Computed values

magnesium cobalt pyrophosphate (space group P21/c, monoclinic)
functional: r2SCAN+U
calculated energy band gap: 3.78 eV

Ta2Au9Ni (space group P4/mmm, tetragonal)
functional: DFT (LDA)
calculated energy band gap: 0.00 eV